First-principles data

Rb₂In₂TeS₃ (space group C2/c)
functional: r2SCAN+rVV10
cell volume: 2061 Å³
number of atoms in the cell: 64

PbHg₄S₅ (space group I4̄m2)
functional: DFT-PBEsol
cell volume (20 atoms): 543.2 Å³

ThRu (space group Cmcm)
functional: DFT-r2SCAN
unit cell volume (Z = 4): 178.5 Å³

PbCuHfO₄ (space group I4mm)
functional: MACE-MPA-0 (machine-learned potential)
conventional cell volume (14 atoms): 193.1 Å³

VTiGe₄ (space group C2/m)
functional: DFT-r2SCAN
volume of the conventional unit cell: 183.2 Å³
number of formula units Z: 2
volume per atom: 15.26 Å³

InAl₅As₄P₂ (space group P3m1)
functional: DFT-PBEsol
unit-cell volume: 274.6 Å³
number of atoms in the cell: 12

Ta₂Mn (space group P2₁/m)
functional: MS-B86bl
unit cell volume: 92.64 Å³
number of atoms in the cell: 6

Sb (space group Pm-3m)
functional: DFT-r2SCAN
volume of the unit cell: 29.44 Å³
number of atoms in the cell: 1
volume per atom: 29.44 Å³

Sr₃Y₂PuN₆ (space group C2/m)
functional: DFT-r2SCAN
unit-cell volume (Z = 2): 385.2 Å³
volume per atom: 16.05 Å³

Cu2Cr3TaS8 (space group R-3m)
functional: SevenNet-0 (machine-learned potential)
remark: not the ground state
unit cell volume (hexagonal axes): 742.5 Å³
number of formula units Z: 3

Sn₂F₃I (space group Cmcm)
functional: PBEsol+D3
volume of the conventional unit cell (Z = 4): 522.7 Å³

Cd3Hg2SSe4 (space group R3m)
functional: DFT-r2SCAN
cell volume (hexagonal axes): 852.1 Å³
number of atoms in the cell: 30

Cs₃Mn₂Cl₂F₅ (space group I4/mmm)
functional: r2SCAN+U
cell volume V: 515.0 Å³
number of formula units Z: 2

InAuI₂ (space group C2/m)
functional: AM05
cell volume: 318.6 Å³
number of formula units Z: 2
volume per atom: 39.82 Å³

ZnPb₃S₃Se (space group R3m)
functional: DFT-r2SCAN
remark: doubtful: the cell's symmetry or starting geometry may have kept it from a lower structure
unit-cell volume (hexagonal axes): 586.1 Å³
number of atoms in the cell: 24

ScCrO₄ (space group Cmcm)
functional: DFT-r2SCAN
volume of the unit cell: 312.0 Å³
number of atoms in the cell: 24

Sr₂Zn₃NiSi₄N₂ (space group C222)
functional: DFT-r2SCAN
unit-cell volume (Z = 2): 389.2 Å³

Ti₃₆Si₁₇BiN₁₈ (space group P6̄m2)
functional: DFT-r2SCAN
conventional cell volume (Z = 1): 892.1 Å³

Ta₂Nb₃N₅ (space group C2/m)
functional: DFT-r2SCAN
unit-cell volume: 215.3 Å³
number of formula units Z: 2

CaMg2 (space group P63/mmc)
functional: SevenNet-0 (machine-learned potential)
unit-cell volume: 340.7 Å³
number of formula units Z: 4

ScCCl (space group C2/m)
functional: r2SCAN+rVV10
cell volume V (12 atoms): 201.5 Å³

Ba₂TaVN₆ (space group Amm2)
functional: DFT-PBEsol
cell volume V: 326.3 Å³
number of atoms in the cell: 20

ScNbC₂ (space group R3̄m)
functional: DFT-PBEsol
unit-cell volume (hexagonal axes): 137.8 Å³
number of atoms in the cell: 12
volume per atom: 11.48 Å³

YPtSn3 (space group Cmmm)
functional: DFT-r2SCAN
unit-cell volume: 496.8 Å³
number of atoms in the cell: 20

Eu₂SAt₂ (space group R3̄m)
functional: r2SCAN+rVV10
volume of the unit cell (hexagonal axes, 15 atoms): 539.4 Å³
volume per atom: 35.96 Å³

W5Mo (space group P4/mmm)
functional: r2SCAN+SOC
unit cell volume (6 atoms): 95.24 Å³

stibnite antimony(III) sulfide (space group Pnma)
functional: r2SCAN+D3(BJ)
unit-cell volume (20 atoms): 489.4 Å³
volume per atom: 24.47 Å³

Mg₄Cu₂Ga₅ (space group P2/m)
functional: DFT-r2SCAN
unit cell volume (Z = 1): 186.7 Å³

Mg₃PBrI₂ (space group Pm)
functional: DFT-r2SCAN
cell volume V: 231.7 Å³
number of formula units Z: 1

BaSrAg₂P₂ (space group P3̄m1)
functional: DFT-PBEsol
unit-cell volume: 142.5 Å³
number of formula units Z: 1
volume per atom: 23.75 Å³

CaCd (space group R3̄m)
functional: PET-OMAD-S (machine-learned potential)
conventional cell volume (hexagonal axes): 160.3 Å³
number of formula units Z: 3

TiIrP (space group F4̄3m)
functional: PET-OMAD-S (machine-learned potential)
volume of the conventional unit cell: 189.7 Å³
number of atoms in the cell: 12